{"compound": "tetragonal CsAgCl2", "method": "GGA-PBEsol", "magnitude ratio of negative to positive mode contributions to the CTE at 300 K (PBEsol) [%]": 0.0, "adiabatic temperature rise per unit pressure at 300 K (PBEsol) [K/GPa]": 27.8}
{"compound": "TaV2N3", "space_group": "P-6m2", "method": "r²SCAN", "formation energy from the elements [eV atom⁻¹]": -1.3}
{"compound": "Ti2Pt2GeSi", "space_group": "P-4m2", "method": "GGA-PBEsol", "incompressibility [GPa]": 174}
{"compound": "ordered Hf0.5Ti0.5O2", "space_group": "P2/c", "experiment": "Hf0.5Ti0.5O2 (Pbcn): density = 7.21 g/cm³", "method": "r²SCAN+rVV10", "density ρ [g cm⁻³]": 7.74, "energy relative to competing phases [meV/atom]": 8, "cohesive energy [eV atom⁻¹]": 7.45}